DFT results

With r2SCAN, we obtain for CoZnGa in Pmmm a number of 3d electrons per cobalt atom in filled states of 8.0, a barycentre of the filled part of the Co 3d band referenced to the Fermi energy of -1.61 eV, a number of 3d electrons per zinc atom in filled states of 10, a barycentre of the filled part of the Zn 3d band referenced to the Fermi energy of -6.96 eV, a number of 4s electrons per gallium atom in filled states of 1.3 and a barycentre of the filled part of the Ga 4s band referenced to the Fermi energy of -6.67 eV.